First-principles data

| Compound | Symmetry | Case | Method | Remark | Median free path (heat carriers) [nm] | Median speed (heat carriers) [km/s] | Median lifetime (heat carriers) [ps] |
|---|---|---|---|---|---|---|---|
| AlGaMgS₄ | No. 82 | for T = 600 K | r2SCAN meta-GGA | - | 43 | 3.1 | 13 |
| CdY₂S₄ thiospinel | - | for T = 600 K | r2SCAN+rVV10 | - | 60 | 2.3 | 26 |
| MgGa2Se4 | R-3m | at 600 K | r2SCAN+rVV10 | - | 19 | 2.1 | 7.8 |
| ZnPrSbO | No. 129 | for T = 600 K | r2SCAN meta-GGA | - | 4.9 | 2.0 | 2.8 |
| lead tetraborate | No. 31 | for T = 600 K | r2SCAN meta-GGA | - | 3.7 | 2.8 | 1.1 |
| rhombohedral tin telluride | - | for T = 300 K | r2SCAN+rVV10 | These force constants put the top of the spectrum at 143 cm⁻¹, where frozen waves give 133, so the fit is doubtful | 6.5 | 1.7 | 3.6 |
| chalcopyrite SnMgP₂ | - | for T = 600 K | r2SCAN meta-GGA | - | 110 | 2.6 | 37 |
| cubic iron germanide | - | for T = 300 K | r2SCAN meta-GGA | - | 26 | 2.7 | 7.6 |